First-principles data

With PBE+U, we obtain for Eu2Cd6Al3 (R-3c, no. 167) a volume of the conventional unit cell (hexagonal axes) of 1589 Å³ and a number of formula units Z of 6.

With r2SCANh, we obtain for Tl2CeCu2S4 (C2/m, no. 12) a unit cell volume of 412.0 Å³ and a number of atoms in the cell of 18.

With rigid-ion Morse (force field), we obtain for SrCaO2 (P4/mmm, no. 123) a unit cell volume (4 atoms) of 61.35 Å³.

With GGA-PBEsol, we obtain for CuAlF5 (Immm, no. 71) a unit cell volume of 160.1 Å³ and a number of atoms in the cell of 14.

Calculations on Sn2GeSi5 (Cm, no. 8) with PW91 yield a cell volume V of 388.8 Å³, a number of formula units Z of 2 and a volume per atom of 24.30 Å³.

Calculations on TiWTa4Al18 (Cmmm) with GGA-PBE yield a cell volume of 754.8 Å³ and a number of formula units Z of 2.

Calculations on RuBi2 (C2/m) with SCAN yield a unit cell volume of 303.3 Å³ and a number of formula units Z of 4.

With MACE-MPA-0 (machine-learned potential), we obtain for Ta2W3Ni (R-3m, no. 166) a cell volume V (hexagonal axes, Z = 3) of 293.9 Å³.

Calculations on Ta7NbMo4 (I4/mmm, no. 139) with BEEF-vdW yield a cell volume (24 atoms) of 417.6 Å³.

Calculations on In2Al2PAs3 (Fmm2) with optPBE-vdW yield a unit cell volume of 826.7 Å³ and a number of atoms in the cell of 32.

With AM05, we obtain for TiSi5C6 (P3m1, no. 156) a cell volume (12 atoms) of 128.9 Å³ and a volume per atom of 10.74 Å³.

Calculations on Fe4IrCoSi2 (P-4m2, no. 115) with HSE yield a unit cell volume (Z = 1) of 95.22 Å³ and a volume per atom of 11.90 Å³.

Calculations on ZrTaWMo (Pm, no. 6) with DFT-LDA yield a unit cell volume (Z = 1) of 67.58 Å³ and a volume per atom of 16.89 Å³.

With HSE, we obtain for LaBS3 (P21/m, no. 11) a unit cell volume (Z = 2) of 219.8 Å³ and a volume per atom of 21.98 Å³.

With r²SCAN, we obtain for MgSc3GeN5 (R3m) a unit cell volume (hexagonal axes, 30 atoms) of 344.1 Å³.

Calculations on half-Heusler NbIrGe with PBE0+SOC yield a unit cell volume of 212.0 Å³ and a number of formula units Z of 4.

With DFT-LDA, we obtain for ZrIr4Zn (F-43m, no. 216) a cell volume (24 atoms) of 377.3 Å³ and a volume per atom of 15.72 Å³.

Calculations on Be2Ge2P3Bi (C2) with DFT-LDA yield a unit-cell volume (16 atoms) of 303.9 Å³.

Calculations on cadmium diarsenide (Pna21, no. 33) with r²SCAN yield a unit cell volume (Z = 4) of 330.0 Å³.

Calculations on RbSn2F5 (Fmm2) with r2SCAN+rVV10 yield a cell volume of 563.2 Å³ and a number of atoms in the cell of 32.

With GGA-PBEsol, we obtain for Co8P8Te5Se3 (P1) a unit-cell volume (24 atoms) of 373.7 Å³ and a volume per atom of 15.57 Å³.

With r2SCAN+rVV10, we obtain for Ba4AuSe3 (Pm-3m, no. 221) a volume of the unit cell of 289.5 Å³, a number of atoms in the cell of 8 and a volume per atom of 36.19 Å³.

With TPSS, we obtain for Ni4CuIn5 (P4/m, no. 83) a unit cell volume (Z = 1) of 153.8 Å³.

With r2SCAN+D3(BJ), we obtain for C8H12O4 (P-1) a cell volume V of 189.9 Å³, a number of formula units Z of 1 and a volume per atom of 7.912 Å³.

With r²SCAN, we obtain for V3As2 (P4/m) (remark: doubtful) a cell volume (20 atoms) of 301.0 Å³ and a volume per atom of 15.05 Å³.

With r2SCAN0, we obtain for fluorite calcium difluoride a unit cell volume (Z = 4) of 159.1 Å³ and a volume per atom of 13.26 Å³.

With GGA-PBE, we obtain for TiMoN2 (P-6m2) a unit cell volume (4 atoms) of 39.72 Å³.

Calculations on Y2Ni2Sn (Immm) with BEEF-vdW yield a volume of the conventional unit cell (10 atoms) of 203.9 Å³ and a volume per atom of 20.39 Å³.

With HSE, we obtain for lithium aluminum ditelluride (I-42d, no. 122) a unit cell volume of 479.5 Å³ and a number of formula units Z of 4.

Calculations on HfZrTi2O8 (Pm, no. 6) with LDA+U yield a unit cell volume of 220.6 Å³ and a number of formula units Z of 1.

With r²SCAN, we obtain for SiAs2O7 (P63/m, no. 176) a unit-cell volume (Z = 2) of 256.4 Å³.

With r²SCAN, we obtain for W2NiPt3 (Pm, no. 6) a unit cell volume of 87.12 Å³ and a number of atoms in the cell of 6.